Simulation summary

Calculations on a NiAs2/4H-SiC(000-1) Schottky contact with r2SCAN with HSE06 band edges (remark: this method failed its lab check) yield an E_c − E_F at the interface of 1.32 eV and an E_F − E_v at the interface of 1.81 eV.
Calculations on a MoSi2/AlAs(001) Schottky contact with r2SCAN with HSE06 band edges (remark: this method failed a lab check: a barrier's change between two contacts on one III–V crystal; this method failed a lab check: a barrier's change between two nitrides or other such compounds on Si or Ge) yield an E_c − E_F at the interface of 0.915 eV and an E_F − E_v at the interface of 1.08 eV.
With r2SCAN+rVV10 with HSE06 band edges, we obtain for P63/mmc Ru(0001) on R-3m RbHoS2(0001) (remark: this method failed a lab check: a barrier's change between two metals on one substrate; 4f levels left out) an E_c − E_F at the interface of 2.89 eV and an E_F − E_v at the interface of 0.267 eV.
Calculations on Ti(10-10) deposited on hexagonal BN(0001), coincidence cell 2 with r2SCAN+rVV10 with HSE06 band edges (remark: this method failed a lab check: a barrier's change between two metals on one substrate) yield an E_c − E_F at the interface of 1.98 eV and an E_F − E_v at the interface of 3.54 eV.
With r2SCAN with hybrid band edges, we obtain for amorphous AlTaO4 on monolayer WS2 (remark: a learned potential made the glass; this method failed its lab check) a conduction band offset ΔE_c (positive if lower in the semiconductor) of 1.162 eV and a valence band offset ΔE_v (positive if lower in the insulator) of 3.11 eV.
Calculations on P-3m1 Ag2F(01-11) on F-43m InSb(110) with r2SCAN+rVV10 with HSE06 band edges (remark: this method failed a lab check: a barrier's change between two metals on one substrate) yield an E_c − E_F at the interface of -0.36 eV and an E_F − E_v at the interface of 0.45 eV.
With r2SCAN+rVV10 with HSE06 band edges, we obtain for Al(111) deposited on RbLaS2(0001) (remark: this method failed a lab check: a barrier's change between two metals on one substrate) an E_c − E_F at the interface of 3.07 eV and an E_F − E_v at the interface of 0.359 eV.
Calculations on a Hf3Si2/Ga2AsSb(110) Schottky contact with r2SCAN with HSE06 band edges (remark: this method failed a lab check: a barrier's change between two contacts on one III–V crystal; this method failed a lab check: a barrier's change between two nitrides or other such compounds on Si or Ge) yield an E_c − E_F at the interface of 0.10 eV and an E_F − E_v at the interface of 0.32 eV.
Calculations on hexagonal C(0001) deposited on NaBiO3(0001) with r2SCAN+rVV10 with HSE06 band edges (remark: this method failed a lab check: a barrier's change between two metals on one substrate) yield an E_c − E_F at the interface of -0.0175 eV and an E_F − E_v at the interface of 2.65 eV.
Calculations on LaPb3(100) deposited on SiO2(001) [I-42d] with r2SCAN+rVV10 with HSE06 band edges (remark: this method failed a lab check: a barrier's change between two metals on one substrate) yield an E_c − E_F at the interface of 2.69 eV and an E_F − E_v at the interface of 5.14 eV.
With r2SCAN with HSE06 band edges, we obtain for TiAl on ZnO(0001) (remark: this method failed its lab check) an E_c − E_F at the interface of -0.53 eV and an E_F − E_v at the interface of 3.03 eV.
Calculations on Cu(111) deposited on GaPO4(0001) with r2SCAN+rVV10 with HSE06 band edges (remark: this method failed a lab check: a barrier's change between two metals on one substrate) yield an E_c − E_F at the interface of 2.52 eV and an E_F − E_v at the interface of 4.19 eV.
Calculations on HfRh on Ge(111) with r2SCAN with HSE06 band edges (remark: this method failed its lab check) yield an E_c − E_F at the interface of 0.69 eV and an E_F − E_v at the interface of -0.03 eV.
With r2SCAN+rVV10 with HSE06 band edges, we obtain for MoP(10-10) deposited on MgSe2(100) (remark: this method failed a lab check: a barrier's change between two metals on one substrate) an E_c − E_F at the interface of 1.33 eV and an E_F − E_v at the interface of 1.33 eV.
Calculations on Pt(110) deposited on Bi2O2S(021) with r2SCAN+rVV10 with HSE06 band edges (remark: this method failed a lab check: a barrier's change between two metals on one substrate) yield an E_c − E_F at the interface of 0.115 eV and an E_F − E_v at the interface of 1.22 eV.
With r2SCAN+rVV10 with HSE06 band edges, we obtain for β-MoTe2(001) deposited on InAs(110) (remark: this method failed a lab check: a barrier's change between two metals on one substrate) an E_c − E_F at the interface of 0.0215 eV and an E_F − E_v at the interface of 0.269 eV.
Calculations on Pm-3m ScAl3(100) on Fm-3m Mg2Sn(111) with r2SCAN+rVV10 with HSE06 band edges (remark: this method failed a lab check: a barrier's change between two metals on one substrate) yield an E_c − E_F at the interface of 0.04 eV and an E_F − E_v at the interface of 0.00 eV.
With r2SCAN+rVV10 with HSE06 band edges, we obtain for Zr5Si3(10-10) deposited on hexagonal Si3N4(10-10) (remark: this method failed a lab check: a barrier's change between two metals on one substrate) an E_c − E_F at the interface of 3.10 eV and an E_F − E_v at the interface of 2.70 eV.
Calculations on ScSe(100) deposited on cubic GeTe(100) with r2SCAN+rVV10 with HSE06 band edges (remark: this method failed a lab check: a barrier's change between two metals on one substrate) yield an E_c − E_F at the interface of -0.01 eV and an E_F − E_v at the interface of 0.29 eV.
With r2SCAN+rVV10 with HSE06 band edges, we obtain for I-4 Ni3P(110) on Pm-3m K3AuO(110) (remark: this method failed a lab check: a barrier's change between two metals on one substrate) an E_c − E_F at the interface of 0.88 eV and an E_F − E_v at the interface of 0.53 eV.
Calculations on cubic NbN(100) deposited on Ca3WO6(010) with r2SCAN+rVV10 with HSE06 band edges (remark: this method failed a lab check: a barrier's change between two metals on one substrate) yield an E_c − E_F at the interface of 0.377 eV and an E_F − E_v at the interface of 4.24 eV.
With r2SCAN+rVV10 with HSE06 band edges, we obtain for TaSi2(10-10) deposited on CaO2(001) (remark: this method failed a lab check: a barrier's change between two metals on one substrate) an E_c − E_F at the interface of 0.876 eV and an E_F − E_v at the interface of 4.23 eV.
With r2SCAN+rVV10 with HSE06 band edges, we obtain for Fm-3m Ag(100) on I4/mmm SnF4(001), fit 2 (remark: this method failed a lab check: a barrier's change between two metals on one substrate) an E_c − E_F at the interface of 0.0345 eV and an E_F − E_v at the interface of 5.51 eV.
With r2SCAN with HSE06 band edges, we obtain for a La5Si3/Si(111) Schottky contact, with H segregated at the interface (remark: this method failed its lab check) an E_c − E_F at the interface of 0.44 eV and an E_F − E_v at the interface of 0.67 eV.
With r2SCAN with HSE06 band edges, we obtain for a CoSi2/CdS(0001) Schottky contact (remark: this method failed a lab check: a barrier's change between two contacts on one III–V crystal; this method failed a lab check: a barrier's change between two nitrides or other such compounds on Si or Ge) an E_c − E_F at the interface of 0.51 eV and an E_F − E_v at the interface of 1.66 eV.
With HSE06, we obtain for Er3Si5(11-21)/Si(001) contact with Ga dopant atoms on interfacial Si sites (at a coverage of 1.69 × 10¹⁴ atoms cm⁻²) (remark: an idealized interface; the same calculation in r2SCAN failed its lab check) an electron barrier height of 0.71 eV and a Schottky barrier height for holes of 0.44 eV.
With r2SCAN with hybrid band edges, we obtain for amorphous Si0.9Ti0.1O1.71N0.19 on GaN (remark: a learned potential made the glass; this method failed a lab check: barrier for electrons) a conduction band offset ΔE_c (positive if lower in the semiconductor) of 2.966 eV.
Calculations on a Ti3SiC2/Ge(110) Schottky contact with r2SCAN with HSE06 band edges (remark: this method failed its lab check) yield an E_c − E_F at the interface of 0.48 eV and an E_F − E_v at the interface of 0.17 eV.
With r2SCAN with HSE06 band edges, we obtain for a VN/In2AsP(110) Schottky contact (remark: this method failed a lab check: a barrier's change between two contacts on one III–V crystal; this method failed a lab check: a barrier's change between two nitrides or other such compounds on Si or Ge) an E_c − E_F at the interface of 0.02 eV and an E_F − E_v at the interface of 0.73 eV.
With r2SCAN with HSE06 band edges, we obtain for Cr on ZnO(0001) (remark: this method failed its lab check) an E_c − E_F at the interface of -0.20 eV and an E_F − E_v at the interface of 2.70 eV.
With r2SCAN+rVV10 with HSE06 band edges, we obtain for β-MoTe2(001) deposited on MnS(100) (remark: this method failed a lab check: a barrier's change between two metals on one substrate) an E_c − E_F at the interface of 2.17 eV and an E_F − E_v at the interface of 0.65 eV.
With r2SCAN+rVV10 with HSE06 band edges, we obtain for Be(0001) deposited on HfPdSn(110) (remark: this method failed a lab check: a barrier's change between two metals on one substrate) an E_c − E_F at the interface of 0.05 eV and an E_F − E_v at the interface of 0.53 eV.